Computed values

## TiCrC2 (R3m, no. 160)
PBEsol+DMFT results
Sommerfeld parameter γ: 0.672 mJ/(mol K²)

## Rh14IrCu (Amm2)
r²SCAN results
E_above_hull: 42 meV atom⁻¹
E_coh per atom: 5.41 eV/atom
D(EF): 1.41 per eV per atom
Sommerfeld parameter γ from the bare DOS at EF: 53.1 mJ/(mol K²)
D_calc: 12.88 g/cm³
ΔHf (incl. SOC): 0.033 eV/atom

## Nb3AsP6O24 (R3)
r²SCAN results
constant-volume heat capacity at 50 K: 95 J/(mol K)
constant-volume heat capacity at 100 K: 228 J/(mol K)
constant-volume heat capacity at 200 K: 425 J/(mol K)
constant-volume heat capacity at 298 K: 551 J/(mol K)
constant-volume heat capacity at 600 K: 731 J/(mol K)
constant-volume heat capacity at 1000 K: 799 J/(mol K)

## silver monochloride (AgCl) (P63/mmc, no. 194)
r2SCAN, harmonic, at constant volume results
harmonic phonon specific heat Cph at 298 K using the r2SCAN functional: 48.8 J/(mol K)
observed: AgCl (Fm-3m): heat capacity 50.79 J/(mol K) (298 K)